compound & space group & theory & result \\
\hline
orthorhombic HgUO₄ & Cmmm, No. 65 & r2SCAN+rVV10 & unit cell volume (Z = 2) 181.3 Å³; volume per atom 15.11 Å³ \\
HfHgCu4 & F-43m & r2SCAN-L & unit cell volume 345.2 Å³; number of formula units Z 4; volume per atom 14.38 Å³ \\
Cu5Co3 & Im-3m & MACE-MPA-0 (machine-learned potential) & unit cell volume 187.4 Å³; number of atoms in the cell 16; volume per atom 11.71 Å³ \\
tetragonal nickel dioxide (NiO₂) & I4/m, No. 87 & PBE+D3(BJ) & unit cell volume 256.4 Å³; number of formula units Z 8 \\